When TiAl3Co4 [Im-3m, No. 229] is calculated with AM05, the electronic DOS in a window of about ±0.4 eV centered on the Fermi energy is 0.615 states/eV per atom.

We ran DFT-r2SCAN on ordered SrS0.25Se0.75 [Pmmm, No. 47] and found that its frequency of the lowest Γ-point optical mode (negative values denote imaginary frequencies) is 72.12 1/cm, its direction-averaged optical dielectric constant is 4.587 and its long-wavelength refractive index n∞ averaged over polarisation directions is 2.142.